Compound & Space group & Functional & Cell volume (Z = 3) [Å³] \\
\hline
hexagonal K2 O1 & P$\bar{6}$2m, no. 189 & r²SCAN & 175.3 \\